Calculated properties

Positive charge carriers (holes) in AsSe2 (C2) was studied in r2SCAN with spin–orbit coupling, where its Seebeck coefficient at 300 K (doping 1e+18 per cm³) equals 527 μV/K, its Seebeck coefficient at 300 K (doping 1e+19 per cm³) equals 331 μV/K, its Seebeck coefficient at 300 K (doping 1e+20 per cm³) equals 147 μV/K and its Seebeck coefficient at 300 K (doping 1e+21 per cm³) equals 45 μV/K.
Mo(110) on La2O3(0001) (A-type sesquioxide structure) was studied in r2SCAN+rVV10 (remark: this method failed a lab check: a work of adhesion's change between two substrates), where its work of separation equals 1.62 J/m², its work of adhesion (at most twice the metal's surface energy) equals 1.62 J/m² and its contact angle equals 121 degrees.
Positive charge carriers (holes) in lead zirconate (Pba2) was studied in r2SCAN with spin–orbit coupling, where its Seebeck coefficient at 600 K (doping 1e+18 per cm³) equals 667 μV/K, its Seebeck coefficient at 600 K (doping 1e+19 per cm³) equals 469 μV/K, its Seebeck coefficient at 600 K (doping 1e+20 per cm³) equals 274 μV/K and its Seebeck coefficient at 600 K (doping 1e+21 per cm³) equals 102 μV/K.
the W(110) (Im-3m)/TiW(110) (Fd-3m) [bcc (110)] interface was studied in r2SCAN+rVV10, where its work of separation equals 6.94 J/m², its shortest distance across equals 2.72 Å and its contact potential equals 0.313 eV.
Within r2SCAN+rVV10, monolayer phosphorene on HfTe2 is found to have a unrelaxed work of separation of 0.283 J/m², a spacing of 3.534 Å, a work function of the contact of 4.827 eV and a change of vacuum level on adding the sheet of 0.070 eV.
Sn3P4 (P-43m) ((111) plane strained biaxially by -0.8%) was studied in GGA-PBEsol, where its computed band gap equals 0.53 eV.
Within PET-MAD-S 1.6 (machine-learned potential), Ra2PbTeO6 (Fm-3m) (remark: without LO-TO splitting) is found to have a top optical phonon of 646 cm⁻¹.
KNaTl2Cl8 (I-4) (uniaxial strain ∥ [100]: -1%) was studied in r²SCAN, where its lattice constant c equals 15.02 Å, its density equals 3.664 g/cm³, its mean distance to the nearest neighbour equals 2.558 Å, its shortest distance from K to its first shell of neighbours equals 3.093 Å, its longest distance from K to its first shell of neighbours equals 3.249 Å and its mean transverse strain equals 0.356 %.